{"formula": "BaThS5", "sg": "Pmmm", "xc": "r2SCAN", "unit cell volume [Å³]": 175.1, "number of atoms in the cell": 7}
{"formula": "Hf6NO", "sg": "P-3", "xc": "MACE-MPA-0 (machine-learned potential)", "unit cell volume (Z = 3) [Å³]": 414.4}